PBEsol+DMFT predicts that Nb3S8Se [C2/m, no. 12] has an electronic heat capacity coefficient γ of 21.65 mJ/(mol K²). PBEsol+DMFT gives Ba2CaO6Ru [I4/m, no. 87] (remark: not the ground state) an electronic heat capacity coefficient γ of 52.84 mJ/(mol K²). PBEsol+DMFT predicts that the (11-20) face of CoIrNiRh [R3m, no. 160] (3.9 Å slab) has an electronic heat capacity coefficient γ of 70.72 mJ/(mol K²). PBEsol+DMFT predicts that elemental manganese (Mn) [P63/mmc, no. 194] has an electronic heat capacity coefficient γ of 4.190 mJ/(mol K²). When Mn (cubic) is measured, the Sommerfeld coefficient is 14 mJ/(mol K²).